Calculated properties

(100)-oriented Ba2YGaTe5 surface (space group No. 36), terminated by a half layer of Ba2YGaTe5 over Ba2YGaTe5, from the bulk band edges by r²SCAN+rVV10 -> surface ionization potential (IP) 4.66 eV